Simulation summary

Q: What does r²SCAN give for Gd3Si2O8Br (Ima2, No. 46)?
A: The c-axis hole mass m_h,c is 0.79 m₀, the m*_h,b is 6.0 m₀ and the hole eff. mass (a direction) is 42 m₀.

Task: estimate the r²SCAN result for KY2CuS4 (Cmcm).
Answer: hole eff. mass (a direction) 0.44 m₀, c-axis hole mass m_h,c 1.5 m₀ and m*_h,b 5.8 m₀

Q: What does r2SCAN+rVV10 give for Cs2Pt3NpS6 (Fmmm, No. 69)?
A: The hole eff. mass (a direction) is 2.3 m₀ and the c-axis hole mass m_h,c is 3.4 m₀.

Task: estimate the r²SCAN result for Na4P2O7 (P2_12_12_1, No. 19).
Answer: hole eff. mass (a direction) 8.7 m₀

Q: What does r²SCAN give for RbLiZrS3 (P21/m)?
A: The m*_h (∥ [101]) is 0.57 m₀ and the m*_h,b is 1.5 m₀.

Task: estimate the r2SCAN+U result for Ti3V2O9 (C2/c, No. 15).
Answer: hole mass 6° off the c-axis 7.4 m₀, m*_h,b 10 m₀ and hole mass 6° off the bc-plane normal 33 m₀

Task: estimate the r2SCAN+rVV10 result for K2SeS2 (Cmc2_1, No. 36).
Answer: c-axis hole mass m_h,c 2.0 m₀, m*_h,b 3.0 m₀ and hole eff. mass (a direction) 3.8 m₀

Task: estimate the r²SCAN result for Rb3Tm(BO3)2 (P-3m1, No. 164).
Answer: basal-plane hole effective mass 1.4 m₀

Q: What does r2SCAN+rVV10 give for AgAtCl2 (C2/m)?
A: The m*_h,b is 0.34 m₀, the hole mass 11° off the bc-plane normal is 2.8 m₀ and the hole mass 11° off the c-axis is 5.2 m₀.

Q: What does r2SCAN+U give for Sr2MnSi2O7 melilite?
A: The c-axis hole mass m_h,c is 38 m₀.

Task: estimate the r2SCAN+rVV10 result for Tl3BiO3 (P2_1/m, No. 11).
Answer: hole mass 22° off the bc-plane normal 0.77 m₀, m*_h,b 1.5 m₀ and hole effective mass along a direction 18° from [10−1] 3.3 m₀

Q: What does r2SCAN+rVV10 give for TlHg5Cl11 (C2/m, No. 12)?
A: The c-axis hole mass m_h,c is 0.38 m₀.